Simulation summary

At the r²SCAN level, monoclinic O12Pb2Y5 (space group C2/m) shows a unit-cell volume (38 atoms) of 540.9 Å³.
At the GGA-PBE level, tetragonal Cl4Cs2O2Ru (space group I4/mmm) shows a cell volume (18 atoms) of 567.7 Å³.